Computed values

Pt1 Se4 Ti1 (No. 10)
functional: r²SCAN+rVV10
mean atoms-in-molecules (AIM) charge on Pt: 0.17 e
mean atoms-in-molecules (AIM) charge on Ti: 1.75 e
mean atoms-in-molecules (AIM) charge on Se: -0.48 e

Cs1 In2 Pb2 Rb1 (No. 99)
functional: HSE
calculated energy band gap: 0.00 eV